Imma Zn2SnO4(001) [spinel (100)] on Fm-3m SrS(100)
functional: r2SCAN+rVV10
work of separation: 1.40 J m⁻²
shortest nearest-neighbour distance across the interface: 2.27 Å
interfacial dipole: 0.58 eV

Cu2LuMg (Fm-3m, No. 225)
functional: r2SCAN
remark: without LO-TO splitting
ω_max(Γ): 245 cm^-1

mercury(I) tellurite (Pma2, No. 28)
functional: r2SCAN+rVV10 shifted to the HSE06 gap
long-wavelength refractive index: 2.30
optical dielectric constant: 5.28
refractive index at 589 nm: 2.44
Δn (long-wavelength limit): 0.081
birefringence value (Δn) at λ = 589 nm: 0.108
V_d: 11

Mo2Hf2C3 (C2/m, No. 12)
functional: r2SCAN
V/N: 12.7 Å³/atom

C12H12Cl2CuN8O8 (C2/m, No. 12)
functional: r2SCAN+rVV10
effective valence band density of states (300 K): 1.9e+20 per cm³
energy separation to the next valence band of the same spin: 0.51 eV
magnitude of the VBM offset between spin channels: 0.01 eV

Hg3GeO4 (P1, No. 1), gap: HSE06, wavelength: 589, thickness: 500
functional: an independent-particle absorption spectrum (r2SCAN, shifted to HSE06's gap)
calculated energy of the absorption threshold above the fundamental gap: 0.53 eV
refractive index at 589 nm: 2.21
birefringence value (Δn) at λ = 589 nm: 0.488

chalcopyrite-type LiPN2
functional: r2SCAN
electron Fröhlich coupling constant: 1.03
E_b (electron polaron): 115 meV
electron polaron effective mass: 0.54 m0
Fröhlich coupling constant α for holes: 1.78
hole-polaron binding energy E_b: 202 meV
m* (hole polaron): 1.9 m0

α'-Sr2SiO4 (Pnma), electrons
functional: r2SCAN with spin–orbit coupling
absolute Seebeck coefficient S(T = 300 K) at doping level N = 1e+18 cm⁻³: -390 μV/K
absolute Seebeck coefficient S(T = 300 K) at doping level N = 1e+19 cm⁻³: -201 μV/K
absolute Seebeck coefficient S(T = 300 K) at doping level N = 1e+20 cm⁻³: -62 μV/K

Al5PSb4 (Imm2, No. 44)
functional: r2SCAN
lowest q = 0 optical phonon frequency ν_opt (minus sign if imaginary): 59.28 cm^-1
average lattice thermal conductivity at room temperature: 28.54 W/(m K)
Tr(κ_L)/3 at room temperature with zero isotopic mass variance: 29.13 W/(m K)

Ca2Cs3At2Br5 (I4/mmm, No. 139)
functional: r2SCAN+rVV10
minimum calcium–bromine bond distance d_min: 2.84 Å
minimum calcium–astatine bond distance d_min: 3.19 Å
minimum cesium–bromine bond distance d_min: 3.82 Å

BiAu2Sr (Fm-3m, No. 225)
functional: r2SCAN+rVV10
optical reflectivity R at 450 nm: 55 %
optical reflectivity R at 550 nm: 55 %
optical reflectivity R at 633 nm: 69 %
optical reflectivity R at 650 nm: 71 %

LiFeW2O8 (C2/c)
functional: r2SCAN+U
second-order elastic constant C44: 73.9 GPa
second-order elastic constant C55: 71.9 GPa
second-order elastic constant C66: 42.0 GPa
second-order elastic constant C15: 8.5 GPa
second-order elastic constant C25: 3.7 GPa
second-order elastic constant C35: 13.3 GPa

Fe5B2Si (I4/mcm)
functional: PBEsol+DMFT
max. long-lived d moment (PM state): 1.146 μB
maximum equal-time d-shell moment: 2.029 μB

RhLi6KO6 (R-3m, No. 166)
functional: r2SCAN
reflectance trough wavelength: 450 nm
dip reflectance: 6 %

chalcopyrite silver gallium telluride
functional: phonons at Γ and the response to a field (r2SCAN+rVV10)
static dielectric constant ε_s (AMSET input): 12.0
effective phonon energy for polar optical scattering: 23 meV

zincblende cadmium sulfide, n-type carriers
functional: r2SCAN with spin–orbit coupling
max. power factor/τ (T = 300 K): 1.6 ×10¹⁰ W/(m K² s)
max. power factor/τ (T = 600 K): 4.3 ×10¹⁰ W/(m K² s)
max. power factor/τ (T = 900 K): 7.8 ×10¹⁰ W/(m K² s)

InPtMg3 (Pmmn, No. 59)
functional: r2SCAN
density of states at the Fermi level: 0.33 per eV per atom

Cu9SbAs2S12 (I-42m, No. 121)
functional: HSE06 with spin–orbit coupling
S_undoped(300 K): -128 μV/K
S_undoped(600 K): -18 μV/K
S_undoped(900 K): 2 μV/K

HgMg4S5(11-20) surface (R3m, No. 160)
functional: r2SCAN
surface electron affinity at the semilocal level: 4.06 eV
surface semilocal ionization energy: 5.78 eV

Nb3S4 (P63/m, No. 176), T = 300 K
functional: r2SCAN
median mean free path of heat carriers: 41 nm
κ-weighted median phonon speed: 2.8 km/s
τ_median of heat-conducting phonons: 15 ps

CsAuCl4 (C2/c), electrons
functional: HSE06 with spin–orbit coupling
max. power factor/τ (T = 300 K): 14 ×10¹⁰ W/(m K² s)

Ga4MgO7 (C2/c, No. 15), Mn incorporated on the Mg sublattice (Mn_Mg)
functional: HSE06
ε(2+/+) − E_v: 0.05 eV
E_c − ε(2+/+): 4.46 eV
ε(+/0) − E_v: 2.32 eV
E_c − ε(+/0): 2.18 eV

MgIr2Zn3Si2 (P3m1)
functional: r2SCAN
product of resistivity and electron mean free path along the least favourable axis: 179 ×10⁻¹⁶ Ω m²

RbNbO3 (R3m), on the lattice of KNbO3
functional: LDA
lowest q = 0 optical phonon frequency ν_opt (minus sign if imaginary): 112.0 cm^-1